We ran PBEsol+DMFT on Fe2AlSi (P4/mmm) and found that its electronic heat capacity coefficient γ is 11.424 mJ/(mol K²).
When V2CoNi5 (I4/mmm) is calculated with PBEsol+DMFT, the electronic heat capacity coefficient γ is 51.328 mJ/(mol K²).
When the titanium vanadium tin sulfide Ti2VSn2S10 (No. 12) is calculated with PBEsol+DMFT, the electronic heat capacity coefficient γ is 46.09 mJ/(mol K²).
When the molybdenum indium carbide Mo2InC (No. 187) is calculated with PBEsol+DMFT, the electronic heat capacity coefficient γ is 6.524 mJ/(mol K²).
When the Co-Ni-Cu compound Co4NiCu (No. 174) is calculated with PBEsol+DMFT, the electronic heat capacity coefficient γ is 137.76 mJ/(mol K²).
When the Ti-Fe-Co compound Ti2FeCo (No. 123) is calculated with PBEsol+DMFT, the electronic heat capacity coefficient γ is 13.100 mJ/(mol K²).
When the (110) surface of ScTiIrNi (F-43m) (8.8 Å film) is calculated with PBEsol+DMFT, the electronic heat capacity coefficient γ is 9.216 mJ/(mol K²).
We ran PBEsol+DMFT on the Cd-Ru-Zn compound Cd2RuZn3 (No. 166) and found that its electronic heat capacity coefficient γ is 5.640 mJ/(mol K²).
When the Ti-W compound Ti5W4 (No. 139) is calculated with PBEsol+DMFT, the electronic heat capacity coefficient γ is 34.515 mJ/(mol K²).
We ran PBEsol+DMFT on Zr6MnBi2 (P-62m) and found that its electronic heat capacity coefficient γ is 34.281 mJ/(mol K²).
When the Li-Ti-Pt-Ga compound LiTiPtGa (No. 129) is calculated with PBEsol+DMFT, the electronic heat capacity coefficient γ is 3.824 mJ/(mol K²).
We ran PBEsol+DMFT on the Ta-Mo compound Ta4Mo (No. 166) and found that its electronic heat capacity coefficient γ is 14.425 mJ/(mol K²).
When the lutetium titanium oxide Lu3TiO (No. 123) (constrained to the Gd3TiO lattice) is calculated with PBEsol+DMFT, the electronic heat capacity coefficient γ is 27.025 mJ/(mol K²).
When the palladium platinum antimonide PdPtSb2 (No. 164) is calculated with PBEsol+DMFT, the electronic heat capacity coefficient γ is 4.496 mJ/(mol K²).
When the Rh-Co compound RhCo (No. 99) is calculated with PBEsol+DMFT, the electronic heat capacity coefficient γ is 21.80 mJ/(mol K²).
When the Mn-Cu-Al compound MnCu4Al5 (No. 123) ((100) biaxial strain, ε = -1.5%) is calculated with PBEsol+DMFT, the electronic heat capacity coefficient γ is 29.01 mJ/(mol K²).